Simulation summary

Crystal & Space group & Method & Remark & Total spin moment [μB per formula unit] \\
\hline
Ca4IrIn & C2/c & r²SCAN & - & 0.00 \\
NaAlTi3O8 & Cm & r²SCAN & - & 0.00 \\
Sn7Ge3 & P-3 & r²SCAN & - & 0.00 \\
Ta4Ni3IrPt4 & Pm & r²SCAN & - & 0.00 \\
Li6Ni3In5GaO15 & C2/c & r²SCAN & - & 0.00 \\
V2RhPt & Cmmm & r²SCAN & - & 0.00 \\
Ca2MgNi2O6 & Amm2 & HSE06 & another spin order may be lower & 2.00 \\
SrCaCo4O4 & I422 & r²SCAN & another spin order may be lower & 8.09 \\
Na2CuZrO4 & C2/m & r2SCAN+U & - & 0.00 \\
Fe2AlS4 & Fd-3m & r²SCAN & the magnetic order is undecided & 0.00 \\
Y3Al7C7 & P-3 & r²SCAN & - & 0.00 \\
Ba3SrAm2Ir2O12 & P-4 & r²SCAN & - & 8.0 \\
LaAlSi2 & P-3m1 & r²SCAN & - & 0.00 \\
CuInTeS & I2_12_12_1 & r2SCAN+rVV10 & - & 0.00 \\
FeCo4Ni8 & C2/m & LDA & - & 14.00 \\
IrSi3P3 & Cmc2_1 & r²SCAN & - & 0.00 \\
spinel HgCr2Se4 & - & r²SCAN & - & 6.00 \\
RbFeBr3 & I4/mcm & r²SCAN & - & 0.00 \\
ludwigite-type Ni2MnO2(BO3) & - & r2SCAN+U & - & 0.00 \\
CuSbTe2 & Pnma & r2SCAN+rVV10 & - & 0.00 \\
La2CoMnO6 & P21/m & r²SCAN & - & 5.0 \\
MnFePtNi & P4mm & LDA & - & 0.00 \\
BaSr2VO5 & I4/mcm & r²SCAN & the magnetic order is undecided & 0.00 \\
Sc2ZrRu & Cmcm & r²SCAN & - & 0.00 \\
Li4Y3Si4 & Immm & PBE & - & 0.00 \\
RbCdAs & P4/nmm & r²SCAN & - & 0.00 \\
HfTeSe & P2_1/m & r2SCAN+rVV10 & - & 0.00 \\
Ti5InGa2 & I4/mcm & r²SCAN & - & 0.00 \\
Be26PdSe27 & F-43m & HSEsol & the magnetic order is undecided & 2.00 \\
TlAsTe2 & R-3m & HSE06+D3 & - & 0.00 \\
Ge5As2Te2 & P-3m1 & r2SCAN+rVV10 & - & 0.00 \\
La2LuCl9 & P6_3/m & HSE06 & - & 0.00 \\